Calculated properties

Calculations on PdHgAs (I4/mmm) with DFT-PBEsol yield a conventional cell volume (Z = 4) of 227.8 Å³.
With GFN1-xTB (tight binding), we obtain for ordered Sn0.375Si0.125Ge0.5 (P-43m) a conventional cell volume of 213.3 Å³ and a number of atoms in the cell of 8.
Calculations on chromium selenide bromide (P3m1) with DFT (LDA) yield a conventional cell volume (3 atoms) of 63.63 Å³.
Calculations on Sc6CuAuIn4 (I4/mmm) with r2SCAN+D3(BJ)-ATM yield a conventional cell volume (24 atoms) of 497.6 Å³.